1. Nd2FeO4 (I4/mmm): PBE (remark: another spin order may be lower) magnetic moment 9.54 μB/formula unit
2. CuGeF6 (P-3): BEEF-vdW (remark: another spin order may be lower) magnetic moment 1.57 μB/formula unit
3. Li4Fe3F12 (C2): r²SCAN+U magnetic moment 6.00 μB/formula unit
4. BaNi2Cu2Au2ZnSn2 (I4/mmm): r2SCAN magnetic moment 0.00 μB/formula unit
5. NiFe2 (Fm-3m): LAK (remark: another spin order may be lower) magnetic moment 6.86 μB/formula unit
6. Hf3Au2BeAl3 (P-62m): r2SCAN magnetic moment 0.00 μB/formula unit
7. Mg2CoAs2O8 (P-1): PBEsol (remark: another spin order may be lower) magnetic moment 3.00 μB/formula unit
8. Mn3PdNi4 (Cmmm): LDA (remark: another spin order may be lower) magnetic moment 12.64 μB/formula unit
9. Ga7B3 (P21/m): r2SCAN magnetic moment 0.00 μB/formula unit
10. AgCuO2 (I4_1/a): r²SCANh magnetic moment 0.00 μB/formula unit
11. Tl2HgSiTe4 (I-42m): r²SCAN+rVV10 magnetic moment 0.00 μB/formula unit
12. Sr3TiVO7 (I4mm): r²SCAN+U (remark: the magnetic order is undecided) magnetic moment 0.00 μB/formula unit
13. In3AsS3 (R3m): r²SCAN+rVV10 magnetic moment 0.00 μB/formula unit
14. GeTe3I2 (P-3m1): r²SCAN+rVV10 magnetic moment 0.00 μB/formula unit
15. K3IF2 (P-3m1): r2SCAN magnetic moment 0.00 μB/formula unit
16. FeCoGa2 (C2/m): r2SCAN (remark: doubtful; another spin order may be lower) magnetic moment 0.85 μB/formula unit
17. Ge4SiO4TeSe5 (C2): r2SCAN magnetic moment 0.00 μB/formula unit
18. CaHfTa2O8 (P2): PBE0 magnetic moment 0.00 μB/formula unit
19. FeCoPd2 (I4/mmm): LDA magnetic moment 5.43 μB/formula unit
20. KNa3P6 (Fmm2): r²SCAN+rVV10 magnetic moment 0.00 μB/formula unit
21. MnFeGa2 (Fm-3m): PBEsol (remark: another spin order may be lower) magnetic moment 2.72 μB/formula unit
22. Ca8Gd15CuO32 (C2/m): r2SCAN (remark: the magnetic order is undecided) magnetic moment 7.00 μB/formula unit
23. Ti3ON (R3c): r²SCAN+rVV10 magnetic moment 0.00 μB/formula unit
24. CoPt2Ni2 (R3m): r2SCAN (remark: another spin order may be lower) magnetic moment 4.06 μB/formula unit